Calculated properties

Within r2SCAN+rVV10, the orthorhombic V₃B₄(001)/orthorhombic AlGaN₂(010) [wurtzite (10-10)] interface is found to have a shortest distance across the interface of 1.99 Å and an interface dipole (ID) of -0.64 eV.
the 3C-Ag(111)/orthorhombic Ge₂ON₂(100) interface was studied in r2SCAN+rVV10, where its shortest distance across the interface equals 2.20 Å and its interface dipole (ID) equals -4.08 eV.
P4/mmm FePt(100) on R-3m CaCN2(01-12) was studied in r2SCAN+rVV10, where its shortest distance across the interface equals 2.06 Å and its interface dipole (ID) equals 1.09 eV.
Within r2SCAN+rVV10, the tetragonal AlGaAs₂(001) [zincblende (100)]/tetragonal AgAuF₄(100) interface is found to have a shortest distance across the interface of 1.79 Å and an interface dipole (ID) of -1.30 eV.
the cubic NaBr(100)/cubic ZnAl₂O₄(100) interface was studied in r2SCAN+rVV10, where its shortest distance across the interface equals 2.17 Å and its interface dipole (ID) equals -1.53 eV.
the B2 HoHg(110)/hexagonal AlN(11-20) interface was studied in r2SCAN+rVV10, where its shortest distance across the interface equals 2.25 Å and its interface dipole (ID) equals 0.0380 eV.
Within r2SCAN+rVV10, the orthorhombic MoGe₂(001)/monoclinic ZrO₂(11-1) interface is found to have a shortest distance across the interface of 2.02 Å and an interface dipole (ID) of 0.38 eV.
the orthorhombic Cu₂SnTe₃(101)/trigonal Ge₂As₂Te₅(0001) interface was studied in r2SCAN+rVV10, where its shortest distance across the interface equals 2.75 Å and its interface dipole (ID) equals -0.334 eV.